- TaPd9Sb2 in P4/mmm: DFT (r2SCAN) real part of the dielectric function at 633 nm -1.8, imaginary dielectric function ε2(633 nm) 32
- Al4Ag5 in I4/mmm, no. 139: DFT (r2SCAN) real part of the dielectric function at 633 nm -18, imaginary dielectric function ε2(633 nm) 17
- BaNiSb2 in Fmm2: r2SCAN+rVV10 real part of the dielectric function at 633 nm -3.3, imaginary dielectric function ε2(633 nm) 13
- MnNiCu2 in P4/mmm: DFT (r2SCAN) real part of the dielectric function at 633 nm -7.2, imaginary dielectric function ε2(633 nm) 21
- AuRu2CoLa6 in R3, no. 146: DFT (r2SCAN) real part of the dielectric function at 633 nm -1.1, imaginary dielectric function ε2(633 nm) 23
- Au5Pd6Hf in Cmmm, no. 65: DFT (r2SCAN) real part of the dielectric function at 633 nm -1.8, imaginary dielectric function ε2(633 nm) 24
- AlCu in P2_12_12_1, no. 19: DFT (r2SCAN) real part of the dielectric function at 633 nm -22, imaginary dielectric function ε2(633 nm) 44
- Ni2CoAs4 in C2/m, no. 12: DFT (r2SCAN) real part of the dielectric function at 633 nm -0.79, imaginary dielectric function ε2(633 nm) 23
- Cu2Pd8Se in Immm, no. 71: DFT (r2SCAN) real part of the dielectric function at 633 nm -6.2, imaginary dielectric function ε2(633 nm) 18
- La2SeS in P4/mmm, no. 123: r2SCAN+rVV10 real part of the dielectric function at 633 nm -2.3, imaginary dielectric function ε2(633 nm) 2.2
- TlAu2Li5 in I4/mmm, no. 139: DFT (r2SCAN) real part of the dielectric function at 633 nm -23, imaginary dielectric function ε2(633 nm) 12
- Sc2Ni6B in R-3m: DFT (r2SCAN) real part of the dielectric function at 633 nm -4.7, imaginary dielectric function ε2(633 nm) 25